Simulation summary

- orthorhombic ScPdAl (space group #62): r²SCAN conventional cell volume (Z = 4) 210.7 Å³
- rhombohedral YGa4N5 (space group #166): PET-MAD-S 1.6 (machine-learned potential) volume of the unit cell (hexagonal axes) 311.6 Å³, number of formula units Z 3, volume per atom 10.39 Å³
- tetragonal CsSc16N16 (space group #111): r²SCAN volume of the unit cell (33 atoms) 443.8 Å³
- cubic TiRhAs (space group #216): PET-OMAD-S (machine-learned potential) unit-cell volume 198.2 Å³, number of formula units Z 4
- monoclinic ordered In0.75Ga0.25Te0.5Se0.5 (space group #6): rev-vdW-DF2 cell volume (16 atoms) 507.9 Å³, volume per atom 31.74 Å³
- CsSbP2O8 (space group P-3): MACE-MPA-0 (machine-learned potential) cell volume 195.4 Å³, number of formula units Z 1
- Ru2Co3Si10 (space group I4/mmm): LDA unit cell volume (Z = 2) 395.9 Å³
- Ir4ZnAlB4 (space group C2/m): PBEsol unit cell volume (20 atoms) 221.6 Å³
- orthorhombic CaAgIn2 (space group #63): PET-OMat-S (machine-learned potential) cell volume V (16 atoms) 399.2 Å³
- LaBi3Se4 (space group Pm-3m): PBE cell volume 238.1 Å³, number of formula units Z 1
- MgZnSi2P4 (space group Cm): vdW-DF2 unit cell volume 345.4 Å³, number of atoms in the cell 16, volume per atom 21.59 Å³
- TaZr3Si3Ge (space group Pm): vdW-DF-cx unit cell volume (Z = 1) 137.5 Å³
- rhombohedral BaPd (space group #166): PET-OMat-S (machine-learned potential) volume of the conventional unit cell (hexagonal axes) 477.5 Å³, number of atoms in the cell 12
- tetragonal Zr5Al3 (space group #140): PET-OMat-S (machine-learned potential) volume of the unit cell 662.2 Å³, number of atoms in the cell 32
- hexagonal Zr4BiAs2P (space group #187): r²SCAN unit cell volume 171.0 Å³, number of atoms in the cell 8, volume per atom 21.37 Å³
- hexagonal Na3LiGa4C4 (space group #187): PBEsol unit cell volume 175.3 Å³, number of formula units Z 1